crystal	symmetry	method	valence-band conductivity effective mass based on HSE06 bands [m₀]
cubic magnesium telluride (MgTe)	F4̄3m	a thermal average over PBEsol's bands (fitted to HSE06's, with spin-orbit coupling)	0.901
cadmium silicon diphosphide chalcopyrite	-	a thermal average over PBEsol's bands (fitted to HSE06's, with spin-orbit coupling)	0.467